Calculated properties

KSbTe2 (space group C2/c) was studied in DFT-r2SCAN, where its mean Te-site bond distance (CN = 2) equals 2.968 Å.